Crystal & Symmetry & Functional & Result \\
\hline
Mg2TeS & Cm & r²SCAN & unit cell volume 442.1 Å³; number of formula units Z 4 \\
Na2MgCd3Al2Te8 & P1 & HSE & unit cell volume 558.2 Å³; number of formula units Z 1 \\
Ba₂SrZr₃O₉ & Amm2 & GGA-PBE & unit cell volume (30 atoms) 448.2 Å³; volume per atom 14.94 Å³ \\
Au₃SnBiSb & Cmcm & MACE-MPA-0 (machine-learned potential) & unit cell volume 597.2 Å³; number of atoms in the cell 24 \\
cobalt monogermanide & R-3m & PET-OMat-S (machine-learned potential) & unit cell volume (hexagonal axes, 6 atoms) 75.21 Å³ \\
FeOs₄AlB₂ & P-6m2 & r²SCAN & unit cell volume (8 atoms) 96.32 Å³ \\
ZnHfO₃ & R3c & HSE & unit cell volume (hexagonal axes, Z = 6) 347.7 Å³ \\
Sc₂InN₃ & I4/mmm & r²SCAN & unit cell volume (12 atoms) 142.8 Å³ \\